We ran r2SCAN with HSE06 band edges on P on Si's site in Cu2MgSiSe3S (Cm) (in the growth that favours it most) and found that its defect formation energy of the +1 charge state for EF at the valence band edge is 0.95 eV, its defect formation energy of the 0 charge state for EF at the valence band edge is 2.19 eV, its defect formation energy of the -1 charge state for EF at the valence band edge is 3.74 eV, its defect formation energy of the -2 charge state for EF at the valence band edge is 6.16 eV and its defect formation energy of the -3 charge state for EF at the valence band edge is 9.03 eV. We ran r2SCAN with HSE06 band edges on a Sc antisite on the Co site (Sc_{Co}) in ScCoSm2O6 (P21/c) (growth conditions giving the lowest defect formation energy) and found that its defect formation energy of the 0 charge state for EF at the valence band edge is 0.42 eV. We ran r2SCAN with HSE06 band edges on a missing O atom (v_{O}) in fresnoite (TiBa2Si2O8) (lattice site 2a (0 0 0.78), growth environment most favourable for its incorporation) (remark: further charges may be stable) and found that its defect formation energy of the +2 charge state for EF at the valence band edge is -7.52 eV, its defect formation energy of the +1 charge state for EF at the valence band edge is -3.56 eV and its defect formation energy of the 0 charge state for EF at the valence band edge is 1.33 eV. We ran r2SCAN with HSE06 band edges on a Hf antisite on the Bi site (Hf_{Bi}) in HfBi2CaO6 (R3) (lattice site 3a (0 0 0.22), growth environment most favourable for its incorporation) (remark: further charges may be stable) and found that its defect formation energy of the +1 charge state for EF at the valence band edge is -1.68 eV. When Br at the S position (Br_{S}) in ZrP2S6 (P42/m) (Wyckoff position 8k (0.21, 0.31, 0.18), at the defect's most favourable chemical potential limit) is calculated with r2SCAN with HSE06 band edges, the defect formation energy of the +1 charge state for EF at the valence band edge is -0.12 eV and the defect formation energy of the -1 charge state for EF at the valence band edge is 3.44 eV. We ran r2SCAN with HSE06 band edges on Mg at the Y position (Mg_{Y}) in fergusonite NbYO4 (C2/c) (growth conditions giving the lowest defect formation energy) and found that its defect formation energy of the -1 charge state for EF at the valence band edge is 3.39 eV. We ran r2SCAN+rVV10 with HSE06 band edges on S at the O position (S_{O}) in O1-NiO2 (chemical potentials set by the host's decomposition products) and found that its defect formation energy of the 0 charge state for EF at the valence band edge is 7.42 eV. We ran r2SCAN with HSE06 band edges on N at the O position (N_{O}) in Ga2ZnO4 (Imma) (Wyckoff position 8i (0.24, 0.25, 1.0), at the chemical potential limit that most favours the defect) and found that its defect formation energy of the 0 charge state for EF at the valence band edge is 2.27 eV and its defect formation energy of the -1 charge state for EF at the valence band edge is 4.09 eV.